Calculated properties

| Formula | Symmetry | Case | Method | Remark | Calculated optical gap [eV] |
|---|---|---|---|---|---|
| hexagonal terbium indate | No. 185 | on the r2SCAN structure | G0W0 and the Bethe-Salpeter equation, for the lowest exciton, which may be dark or indirect | estimated for the indirect exciton, with the direct one at 3.92 eV; 4f levels left out | 3.65 |